Computed values

Compound	Symmetry	Case	Functional	Remark	Result
rhombohedral Al$_{3}$As$_{4}$In$_{5}$Sb$_{4}$	R3m	neutral As-site vacancy (site 1 of 4), 48 atoms per supercell	r2SCAN+rVV10	-	M$_{tot}$ per cell 0.930 Bohr magnetons; maximum local spin moment 0.117 Bohr magnetons
monoclinic Al$_{2}$CaMg$_{2}$N$_{4}$	Cm	neutral Al-site vacancy (site 2 of 2), 27 atoms per supercell	TPSS	-	M$_{tot}$ per cell 2.999 Bohr magnetons; maximum local spin moment 0.472 Bohr magnetons
monoclinic F$_{6}$LiV	C2/m	O dopant on a F site (site 2 of 2), 2.78% O doping	PBEsol	-	M$_{tot}$ per cell 1 Bohr magnetons; maximum local spin moment 0.783 Bohr magnetons
hexagonal GeSb4Te7	P-3m1	Co substituting for Ge, 1 in 4	rVV10	doubtful: the moment doesn't fit the electron count, so bands are partly filled on this k-mesh	M$_{tot}$ per cell 2.732 Bohr magnetons; maximum local spin moment 1.867 Bohr magnetons
rhombohedral Ni$_{5}$O$_{8}$	R-3m	Cl dopant on an O site (3-fold site), 1-in-16 replacement	HSE06	-	M$_{tot}$ per cell 9 Bohr magnetons; maximum local spin moment 1.771 Bohr magnetons
tetragonal CmSe$_{2}$	P4/nmm	Br dopant on a Se site (8-fold site), 1-in-16 replacement	LDA	doubtful	M$_{tot}$ per cell 55.3 Bohr magnetons
ferroelectric H$_{2}$KO$_{4}$P	-	Si dopant on a P site, 1-in-4 replacement	r2SCAN	-	M$_{tot}$ per cell 1 Bohr magnetons; maximum local spin moment 0.380 Bohr magnetons
rhombohedral BrCsO$_{3}$	R3m	Se dopant on a Br site, 1-in-9 replacement	LDA	-	M$_{tot}$ per cell 1 Bohr magnetons; maximum local spin moment 0.260 Bohr magnetons
hexagonal Al$_{3}$AsSb$_{2}$	P6$_{3}$mc	neutral interstitial Sb, 48 atoms per supercell	rVV10	doubtful: the moment doesn't fit the electron count, so bands are partly filled on this k-mesh	M$_{tot}$ per cell 0.580 Bohr magnetons; maximum local spin moment 0.037 Bohr magnetons
stannite Cu2HgSiTe4	I-42m	Bi substituting for Hg, 1 in 5	mBEEF	-	M$_{tot}$ per cell 0.946 Bohr magnetons; maximum local spin moment 0.201 Bohr magnetons
rhombohedral Cd$_{2}$O$_{6}$SbY	R3	neutral Cd-site vacancy (site 2 of 2), 40 atoms per supercell	r2SCAN+D3(BJ)-ATM	-	M$_{tot}$ per cell 2 Bohr magnetons; maximum local spin moment 0.205 Bohr magnetons
orthorhombic O$_{2}$Si	Cmc2$_{1}$	N dopant on an O site (site 2 of 5), 1-in-16 replacement	LDA	-	M$_{tot}$ per cell 1 Bohr magnetons; maximum local spin moment 0.524 Bohr magnetons
KNdW2O8	C2/m	neutral O vacancy (site 4 of 5), 24-atom cell	PBEsol	-	M$_{tot}$ per cell 8 Bohr magnetons; maximum local spin moment 3.113 Bohr magnetons
monoclinic In$_{3}$N$_{8}$Sc$_{4}$Y	Cm	C dopant on a N site (site 7 of 8), 1-in-16 replacement	SOGGA	-	M$_{tot}$ per cell 0.941 Bohr magnetons; maximum local spin moment 0.202 Bohr magnetons
KYIn2I6	R3	neutral I vacancy (4-fold site), 30-atom cell	r2SCAN	-	M$_{tot}$ per cell 1 Bohr magnetons; maximum local spin moment 0.308 Bohr magnetons
tetragonal Ag$_{2}$Cs$_{2}$S$_{4}$Ti	P4$_{2}$/mcm	Sb dopant on a Ti site, 1-in-4 replacement	SCAN+rVV10	-	M$_{tot}$ per cell 1 Bohr magnetons; maximum local spin moment 0.139 Bohr magnetons
rhombohedral F$_{6}$GeK$_{2}$Mn	R-3	Ag dopant on a Ge site, 1-in-4 replacement	r2SCAN	-	M$_{tot}$ per cell 19 Bohr magnetons; maximum local spin moment 4.304 Bohr magnetons
trigonal Al$_{3}$As$_{2}$InP$_{2}$	P3m1	neutral As-site vacancy (next to 3 Al and 1 In), 72 atoms per supercell	AK13	doubtful	M$_{tot}$ per cell 1.001 Bohr magnetons
cubic Cu$_{3}$Gd$_{3}$Sb$_{4}$	I-43d	Sn dopant on a Sb site, 1-in-16 replacement	HSE06	-	M$_{tot}$ per cell 85 Bohr magnetons; maximum local spin moment 6.919 Bohr magnetons
orthorhombic O$_{8}$V$_{2}$Zn$_{3}$	Cmce	Hf dopant on a vanadium site, 1-in-4 replacement	mBJ	doubtful	M$_{tot}$ per cell 1 Bohr magnetons
NbTe4	C2/c	Co substituting for Nb, 1 in 6	N12	doubtful: the moment doesn't fit the electron count, so bands are partly filled on this k-mesh	M$_{tot}$ per cell 2.741 Bohr magnetons; maximum local spin moment 1.624 Bohr magnetons
delafossite AgAlO$_{2}$	R-3m	Ni dopant on an Al site, 25% Ni doping	TASK	-	M$_{tot}$ per cell 1 Bohr magnetons; maximum local spin moment 1.012 Bohr magnetons
orthorhombic La$_{2}$O$_{5}$Sr$_{2}$	Cmce	Hf dopant on a La site, 1-in-8 replacement	r2SCAN+D3(BJ)-ATM	-	M$_{tot}$ per cell 1 Bohr magnetons; maximum local spin moment 0.133 Bohr magnetons
orthorhombic BaSe$_{3}$	Cmcm	P dopant on a Se site (5-fold site), 1-in-24 replacement	r2SCAN	-	M$_{tot}$ per cell 1 Bohr magnetons; maximum local spin moment 0.314 Bohr magnetons